Simulation summary

## Ag1 In1 Mg1 S3 in Cm, no. 8
PET-OMat-S (machine-learned potential) results
unit cell volume: 294.2 Å³
number of atoms in the cell: 12

## Ga3 In3 Lu2 in Pmm2, no. 25
WC results
unit cell volume (8 atoms): 165.6 Å³

## Hg2 Mg1 S1 Se2 in Cmc2_1, no. 36
DFT-PBEsol results
unit cell volume: 638.7 Å³
number of atoms in the cell: 24

## Bi1 Fe1 Ni2 in P-1, no. 2
r2SCAN+rVV10 results
unit cell volume: 1337 Å³
number of atoms in the cell: 80

## Ag1 Ni1 Sb2 in P-3m1, no. 164
DFT-r2SCAN results
unit cell volume: 82.32 Å³
number of formula units Z: 1

## B2 CoAl in Pm-3m, no. 221
DFT (LDA) results
unit cell volume (2 atoms): 21.92 Å³
volume per atom: 10.96 Å³

## Ca2 Cl7 Cs3 in I4/mmm, no. 139
r2SCAN+rVV10 results
unit cell volume: 794.6 Å³
number of formula units Z: 2

## Al1 C3 Hf5 Si1 in R3m, no. 160
DFT-r2SCAN results
unit cell volume (hexagonal axes): 458.3 Å³
number of atoms in the cell: 30